Simulation summary

Crystal & Space group & Functional & Remark & Total magnetic moment [μB per formula unit] \\
\hline
NaFeSe$_3$ & R$\bar{3}$ & PBEsol+SOC & - & 0.00 \\
Co$_2$AgAl$_2$ & Cm & r2SCAN & another spin order may be lower & 2.94 \\
In$_5$Ge$_3$ & P2$_1$/m & r2SCAN & - & 0.00 \\
V16NSe15 & Cm & r2SCAN & the magnetic order is undecided & 1.00 \\